Task: estimate the HSE result for LiAlMo4O8 in F-43m.
Answer: cell volume V 585.2 Å³ and number of formula units Z 4

Q: What does r2SCAN+U give for RbFeO2 in P212121?
A: The cell volume V is 269.9 Å³, the number of formula units Z is 4 and the volume per atom is 16.87 Å³.

Task: estimate the HSE result for Li2CeN2 in P-3m1.
Answer: cell volume V 58.90 Å³, number of formula units Z 1 and volume per atom 11.78 Å³

Q: What does GGA-PBEsol give for FePO4 (iron phosphate) in Cmcm (remark: not the ground state)?
A: The cell volume V (24 atoms) is 258.5 Å³.

Q: What does SevenNet-0 (machine-learned potential) give for RbTiOSe in Pmm2 (remark: doubtful: it relaxed to a cell whose proportions differ from the given one's by over 8%)?
A: The cell volume V (Z = 1) is 103.1 Å³.

Task: estimate the SevenNet-0 (machine-learned potential) result for CrNiAs in P-62m.
Answer: cell volume V (Z = 3) 121.4 Å³ and volume per atom 13.48 Å³

Q: What does SevenNet-0 (machine-learned potential) give for Bi2InGaO6 in P-6m2?
A: The cell volume V is 148.1 Å³ and the number of formula units Z is 1.

Task: estimate the r2SCAN+D3(BJ) result for Sn3S4Te2 in P3m1.
Answer: cell volume V (Z = 1) 233.5 Å³

Q: What does r2SCAN+U give for NiSnF4 in P-1?
A: The cell volume V (Z = 2) is 160.7 Å³ and the volume per atom is 13.39 Å³.

Task: estimate the HSEsol+SOC result for In4BAs3Sb2 in Cm.
Answer: cell volume V (20 atoms) 528.3 Å³

Task: estimate the r²SCAN result for Sr2AlGeAs in P21/m.
Answer: cell volume V (10 atoms) 298.2 Å³

Q: What does r²SCAN give for DyZnTl in P63/mmc?
A: The cell volume V (6 atoms) is 136.0 Å³ and the volume per atom is 22.66 Å³.

Task: estimate the PET-MAD-S 1.6 (machine-learned potential) result for KRbAuBr3Cl in Pm.
Answer: cell volume V (Z = 1) 241.5 Å³

Task: estimate the r²SCAN result for CuInTiS3 in P21/m.
Answer: cell volume V (Z = 2) 242.4 Å³ and volume per atom 20.20 Å³

Q: What does HSE give for Zn2GaO2N in R3m?
A: The cell volume V (hexagonal axes) is 211.0 Å³ and the number of formula units Z is 3.

Task: estimate the MACE-MPA-0 (machine-learned potential) result for CdAl7 in Fm-3m.
Answer: cell volume V (Z = 4) 556.1 Å³